Calculated properties

La3PdRh8 [R-3m] by r²SCAN (remark: metallic, and in good metals electrons carry most of the heat) -> bulk over shear modulus 3.64, longitudinal sound speed 4.50 km/s, transverse sound speed 2.02 km/s, mean sound speed 2.28 km/s, Debye temperature 257 K, minimum lattice thermal conductivity 0.69 W/(m K)
Ca4O9Ta2 [P21/c] by r²SCAN -> volume 12.7 Å³ per atom